{"compound": "K2CdVCl6", "space_group": "#225", "method": "r²SCAN+U+rVV10", "cell volume [Å³]": 1029, "number of atoms in the cell": 40}